First-principles data

Task: estimate the r2SCAN result for v_Hf-W_Hf in HfO₄Zr in No. 7 (ordered alloy) (remark: W_Hf–v_Hf can rearrange into a lower defect; a level of W_Hf–v_Hf may be missing).
Answer: metastable charge-state transition level (0/1-) referenced to the VBM 0.92 eV and metastable charge-state transition level (1-/2-) referenced to the VBM 0.72 eV